First-principles data

Sn$_6$As$_5$ (C2/m) by r2SCAN+rVV10 => formation energy per atom 0.00 eV atom⁻¹
BaAg$_2$In$_5$ (Immm) by r2SCAN meta-GGA => B$_0$ 50 GPa
CuNiO$_2$ (C2/m), -0.5% (001) biaxial strain by DFT-LDA => electronic DOS in a window of about ±0.2 eV centered on the Fermi energy 0.366 states/eV per atom, mean Fermi speed 2.354 10⁵ m/s, spin polarisation in the vicinity of the Fermi level 51.57 %, highest spin magnetic moment among all atomic sites 0.997 Bohr magnetons
Mg31GeTe24S8 (Cmm2) by HSEsol => cell volume per atom 30.1 Å3/atom
BaZn2Al3 (P6/mmm) by r2SCAN meta-GGA => phonon-limited in-plane resistivity ρ$_{ab}$ at 300 K 14.76 micro-ohm cm, c-axis electron-phonon resistivity at 300 K 13.14 micro-ohm cm, λ$_{ep}$ 0.475, electronic MFP λ$_e$ (T = 300 K) 9.820 nm
BaAg$_6$F$_{12}$(10$\bar{1}$1) surface (R$\bar{3}$m), Ag (out of AgF$_2$) termination above 2 F (out of AgF$_2$) and 2 F, from the bulk band edges by r2SCAN meta-GGA => surface electron affinity 6.92 eV
V3Sn (Cmcm), (001) surface, ending in V3Sn over V3Sn by r2SCAN meta-GGA => magnetic moment within the atomic spheres of the uppermost V atoms 1.84 Bohr magnetons
In$_4$Al$_2$P$_3$As$_3$ (P3m1) by DFT (PBEsol) (remark: without LO-TO splitting) => highest-frequency Γ mode without LO–TO splitting 436 cm-1
ScPd2InGa2 (P-3m1) by r2SCAN meta-GGA => closest Pd–Ga contact distance 2.56 Å, closest Sc–Ga contact distance 2.88 Å, closest Pd–In contact distance 2.96 Å
CdZn$_4$Se$_5$ (R3m) by r2SCAN meta-GGA => maximum Pockels coefficient r$_{max}$ 3.44 pm/V, max. electro-optic FOM (n³r) 57.6 pm/V, max. EO figure of merit n³r/ε$_r$ (ε$_r$ parallel to the field) 5.98 pm/V
PbICl (Pnma) by r2SCAN+rVV10 => formation energy per atom -1.10 eV atom⁻¹
LiAg2Bi3S6 (C2/m) by r2SCAN meta-GGA => m$_e$* along b 0.19 m0, electron effective mass at 24° from [101] 0.20 m0, electron effective mass at 18° from [10$\bar{1}$] 1.6 m0
Co3Si (Pmmn) by r2SCAN meta-GGA => Co 3d projected DOS at the Fermi level (states/eV per Co atom) 1.32, Si 3p projected DOS at the Fermi level (states/eV per Si atom) 0.22
Ti$_2$Mn$_2$Ir$_2$AlGe (P$\bar{4}$m2), V$_{\mathrm{Ge}}^{0}$, pure-element reservoirs, 32-atom supercell by SevenNet-0 (machine-learned potential) => formation energy 1.47 eV
Cd$_2$HgZnSTe$_3$ (Amm2) by PET-OMat-S (machine-learned potential) => lowest Γ-point phonon frequency excluding acoustic modes (imaginary reported as negative) 13.07 cm-1
InPt₄Sm (F4̄3m) by r2SCAN meta-GGA (remark: metallic, and in good metals electrons carry most of the heat) => bulk modulus divided by modulus of rigidity 3.07, longitudinal sound velocity 4.00 km s⁻¹, shear sound velocity 1.90 km s⁻¹, average acoustic velocity 2.14 km s⁻¹, θ$_{Debye}$ 241 K, minimum lattice contribution to the thermal conductivity 0.62 W m-1 K-1
Cu$_2$Pd$_3$O$_8$ (C2/m) by r2SCAN meta-GGA => energy above the convex hull 45 meV/atom, atomization energy per atom 3.81 eV atom⁻¹, ρ 6.65 g/cc
pseudobrookite-type aluminum titanate, Mg$_{\mathrm{Al}}$ by DD-RSH-CAM => trap level E$_t$ − E$_v$ (0/1−) 1.89 eV, trap depth E$_c$ − E$_t$ (0/1−) 4.70 eV
YMgAl (P$\bar{6}$2m) by r2SCAN meta-GGA => unscreened plasma frequency 1.82 eV, root-mean-square Fermi velocity 4.32 ×10⁵ m/s, product of resistivity and mean free path 67.2 ×10⁻¹⁶ Ω m², ω$_p$,min 1.44 eV, Drude plasma energy (maximum over directions) 2.40 eV, ρλ product along the best axis 40.2 ×10⁻¹⁶ Ω m²
Sr$_2$AlVO$_6$ (Fm$\bar{3}$m) by r2SCAN+rVV10 => ρ 5.35 g/cc, ΔE vs. competing phases 47 meV/atom, atomization energy per atom 6.15 eV atom⁻¹
defect chalcopyrite ZnAl$_2$Se$_4$(100) on top of SiO$_2$(110) [I$\bar{4}$2d], coincidence cell 2 by r2SCAN+rVV10 => shortest interatomic distance across the interface 1.72 Å
Zr$_2$TiVS$_8$ (P$\bar{3}$m1) by r2SCAN+D3(BJ) => highest spin magnetic moment among all atomic sites 1.302 Bohr magnetons
Heusler FeCo2Ge (Fm-3m) by PBEsol+DMFT => maximum long-time d-shell magnetic moment in the paramagnetic phase 2.572 Bohr magnetons, max. instantaneous d moment 2.760 Bohr magnetons
Mn2Co4AlGe (R-3m) by r2SCAN meta-GGA => Mn local moment 3.01 Bohr magnetons, Al local moment -0.10 Bohr magnetons, Ge local moment -0.05 Bohr magnetons
SnGeSe2 (R3m) by HSE06 hybrid DFT => calculated minimum direct energy gap 1.40 eV, bandgap calculated with spin–orbit coupling (SOC) 0.12 eV, calculated lowest direct energy gap with spin–orbit effects 1.22 eV
Ti$_6$Al$_2$N (Fm$\bar{3}$m) by DFT (PBEsol) => cell volume per atom 14.8 Å3/atom
KAuIn$_3$ (I4mm) by r2SCAN meta-GGA => colour parameter L* 82, a* value 3, CIELAB b* 3, CIELAB chroma C* 4
CsNaAc$_2$O$_4$ (Cmcm) by r2SCAN meta-GGA => energy above the convex hull 37 meV/atom, atomization energy per atom 5.25 eV atom⁻¹, ρ 6.81 g/cc, SOC-corrected formation energy -2.727 eV atom⁻¹
K$_2$BiMoO$_4$(PO$_4$) (Ibca) by r2SCAN shifted to the HSE06 gap + SOC => direct absorption edge (α = 1 μm⁻¹) 4.61 eV, calculated blueshift of the absorption onset from the bandgap 0.11 eV, direct absorption edge (α = 10 μm⁻¹) 4.63 eV, direct optical absorption coefficient α at λ = 589 nm 0.00 per μm, theoretical maximum power conversion efficiency of a 0.5 μm thick solar cell from direct absorption 0.0 %
palladium silicide (R$\bar{3}$m) by r2SCAN meta-GGA => per-atom electron population of the occupied Pd(4d) states 9.3, E$_F$-referenced center of mass of the occupied Pd 4d partial DOS -3.87 eV, per-atom electron population of the occupied Si(3p) states 2.7, E$_F$-referenced center of mass of the occupied Si 3p partial DOS -4.60 eV
InB$_5$P$_3$Sb$_3$ (P3m1) by HSE03 => calculated energy band gap 0.00 eV
Ba$_2$PtGa$_5$ (Cmcm) by r2SCAN meta-GGA => colour parameter L* 77, a* value 2, CIELAB b* 0.00, CIELAB chroma C* 2